Q: What does r²SCAN give for Ba3PtO4 (I4/mmm)?
A: The bulk modulus is 92 GPa.

Q: What does GGA-PBEsol give for Y₃Sc₅O₄ (C2, monoclinic)?
A: The bulk modulus is 104 GPa.

Q: What does r2SCAN+rVV10 give for Ga₂I₃ (P2₁/c, monoclinic)?
A: The bulk modulus is 12 GPa.

Task: estimate the r²SCAN result for ordered Hf₀.₂Ti₀.₈Ru (P4/mmm, tetragonal).
Answer: bulk modulus 224 GPa

Task: estimate the PET-OMat, Reuss's bound at 300 K, on a structure that the potential relaxed and DFT didn't result for RhAs₃ (rhodium triarsenide) (Im-3, cubic).
Answer: bulk modulus 110 GPa
Measurements on it find a bulk modulus of 130 GPa (skutterudite).

Task: estimate the r²SCAN result for zinc blende beryllium monoxide.
Answer: bulk modulus 225 GPa
Experimentally, BeO (P63mc) has a bulk modulus of 224.4 GPa (ground-state structure, not zinc-blende).

Task: estimate the r²SCAN result for Pd₂RhTe₄ (C2/m, monoclinic).
Answer: bulk modulus 90 GPa

Task: estimate the r²SCAN result for SmGaSb2 (C2221).
Answer: bulk modulus 66 GPa

Task: estimate the GGA-PBEsol result for ordered MgSe₀.₆Te₀.₄ (Imm2, orthorhombic).
Answer: bulk modulus 42 GPa

Task: estimate the MACE-MPA-0 (machine-learned potential) result for Sc₃Ir₂Cu (Cmmm, orthorhombic).
Answer: bulk modulus 138 GPa

Task: estimate the MACE-MPA-0 (machine-learned potential) result for KBiSn₂O₆ (R3, rhombohedral).
Answer: bulk modulus 102 GPa

Task: estimate the GGA-PBEsol result for LaPd₂Ga₃ (P6/mmm, hexagonal).
Answer: bulk modulus 117 GPa

Task: estimate the PET-MAD-S 1.6 (machine-learned potential) result for HfSiTe (hafnium silicon telluride) (P4/nmm, tetragonal) (same cell size and shape as HfSiSe).
Answer: bulk modulus 140 GPa

Task: estimate the r2SCAN+U result for tokyoite (Ba₂MnV₂O₈(OH)).
Answer: bulk modulus 80 GPa

Q: What does r²SCAN give for Hf₂ZrNi₄As₄ (Pm, monoclinic)?
A: The bulk modulus is 148 GPa.

Q: What does GGA-PBEsol give for Y17Zr20N40 (R-3m)?
A: The bulk modulus is 207 GPa.

Q: What does r²SCAN give for SrCa₂LaCu (P4/mmm, tetragonal)?
A: The bulk modulus is 24 GPa.

Q: What does r2SCAN+rVV10 give for Ba₃Bi (P2₁/m, monoclinic)?
A: The bulk modulus is 15 GPa.

Task: estimate the r²SCAN result for RhOF (Pnma, orthorhombic).
Answer: bulk modulus 72 GPa

Task: estimate the r²SCAN result for Mn₂Rh (Cmcm, orthorhombic).
Answer: bulk modulus 135 GPa

Task: estimate the r²SCAN result for Ac₃Pt₅ (P-62m, hexagonal).
Answer: bulk modulus 104 GPa

Q: What does optB88-vdW give for chalcopyrite copper thiogallate?
A: The bulk modulus is 76 GPa.
As measured, it has a bulk modulus of 96 GPa (chalcopyrite).

Task: estimate the r²SCAN result for V₁₀Ge₆N (P-31m, trigonal).
Answer: bulk modulus 121 GPa

Task: estimate the r²SCAN result for La₂Ni₈P (Amm2, orthorhombic).
Answer: bulk modulus 142 GPa